Computed values

Within r²SCAN, Ru4ScV3 in P4/mmm, #123 is found to have a unit cell volume of 112.3 Å³ and a number of atoms in the cell of 8.

infinite-layer SrCuO2 in P4/mmm was studied in MACE-MPA-0 (machine-learned potential), where its unit cell volume equals 54.36 Å³, its number of atoms in the cell equals 4 and its volume per atom equals 13.59 Å³.